* Fe3Sn [P6_3/mmc, no. 194]: r²SCAN net magnetic moment 7.56 μB/formula unit
* Y2TiNiSi2 [P-4m2, no. 115]: WC (remark: another spin order may be lower) net magnetic moment 0.52 μB/formula unit
* K2Ti2MnO7 [P21212]: PBE+U (remark: another spin order may be lower) net magnetic moment 3.0 μB/formula unit
* tetragonal Mn2Sb: PBE+U net magnetic moment 0.6 μB/formula unit
* MgTcF6 [P-31c]: r²SCAN net magnetic moment 0.00 μB/formula unit
* L10 FeNi [P4/mmm, no. 123]: GGA-PBE net magnetic moment 3.27 μB/formula unit
* K3Ca2VO6 [Fddd, no. 70]: r²SCAN net magnetic moment 0.00 μB/formula unit
* InPaO4 [I4_1/amd, no. 141]: r²SCAN net magnetic moment 0.00 μB/formula unit
* LaSnAsO [P-3m1, no. 164]: r2SCAN+rVV10 net magnetic moment 0.00 μB/formula unit
* Sn2GeO6 [Pbcn]: r²SCAN net magnetic moment 0.00 μB/formula unit
* Mn4GeS8 [F-43m, no. 216]: GGA-PBEsol net magnetic moment 3.94 μB/formula unit
* NaCa3Y4Ir16 [P-43m, no. 215]: r²SCAN (remark: the magnetic order is undecided) net magnetic moment 1.60 μB/formula unit
* ZrMoTi2O8 [C222, no. 21]: LAK (remark: another spin order may be lower) net magnetic moment 2.00 μB/formula unit
* Cs3FeF6 [Fm-3m, no. 225]: AM05 (remark: other calculations of this phase find no net moment) net magnetic moment 5.0 μB/formula unit
* Co5FeO12 [C2/m, no. 12]: r2SCAN+U+rVV10 net magnetic moment 3.00 μB/formula unit
* PoTe2 [P-3m1]: r2SCAN+rVV10 net magnetic moment 0.00 μB/formula unit
* Ge3Te2S [P3m1, no. 156]: r2SCAN+rVV10 net magnetic moment 0.00 μB/formula unit
* As2O3 [P21]: r2SCAN+rVV10 net magnetic moment 0.00 μB/formula unit
* Co4PtNi [P-6m2, no. 187]: r2SCAN+SOC (remark: another spin order may be lower) net magnetic moment 8.38 μB/formula unit
* Ag2InAlSe4 [P2221]: r2SCAN+rVV10 net magnetic moment 0.00 μB/formula unit
* Ag2HfO3 [R3c, no. 161]: r²SCAN net magnetic moment 0.00 μB/formula unit
* NaCuO2 [Pnnm, no. 58]: r²SCAN net magnetic moment 0.00 μB/formula unit
* TeSO5 [P-1, no. 2]: r²SCAN net magnetic moment 0.00 μB/formula unit
* Mg6SiO8 [Fm-3m, no. 225]: r²SCAN net magnetic moment 0.00 μB/formula unit
* In2SiTe6 [C2/c, no. 15]: r²SCAN net magnetic moment 0.00 μB/formula unit
* SrScO2 [C2/c, no. 15]: r²SCAN (remark: the magnetic order is undecided) net magnetic moment 0.02 μB/formula unit
* CsScO2 [Pna21]: r²SCAN net magnetic moment 0.00 μB/formula unit
* Ca2Ni6As5 [C2/m, no. 12]: r²SCAN net magnetic moment 0.00 μB/formula unit
* CoFe [Imma, no. 74]: GGA-PBE net magnetic moment 4.45 μB/formula unit
* NiPtBr6 [R-3, no. 148]: optB86b-vdW (remark: not the ground state) net magnetic moment 2.09 μB/formula unit
* CoBe8Ga [R3m, no. 160]: r²SCAN net magnetic moment 0.00 μB/formula unit
* cubic Laves phase HfFe2: DFT-LDA net magnetic moment 3.16 μB/formula unit